DFT results

PdCu6Zn [P-6m2, No. 187]
functional: hybrid DFT (HSE06)
density of states within about 0.4 eV of the Fermi level: 0.244 states/eV per atom

CaYPdAg [F-43m, No. 216]
functional: DFT (r2SCAN)
plasma frequency: 5.85 eV
rms Fermi velocity: 6.93 ×10⁵ m/s
resistivity times mean free path: 10.2 ×10⁻¹⁶ Ω m²

HoPt4In [F-43m, No. 216]
functional: DFT (r2SCAN)
shear modulus: 60.3 GPa
Young's modulus: 163 GPa
Poisson ratio: 0.35
density: 16.2 g/cm³
hydrostatic bulk modulus: 182 GPa
universal anisotropy index: 0.56

paraelectric hexagonal YMnO3
functional: r²SCAN+U
energy of formation: -3.0 eV per atom

Ag2CdSnSe2S2 [Fmm2, No. 42]
functional: r²SCAN+rVV10
volume: 26 Å³ per atom

SrScIn [P4/nmm, No. 129]
functional: rMS-RPBEl
calculated band gap: 0.0 eV

BiTe2I4 [P-1]
functional: MN12-SX
calculated band gap: 1.1 eV

Ce(AsO4)Br [C2/m, No. 12]
functional: DFT (r2SCAN)
hole mass (along c): 0.44 m_e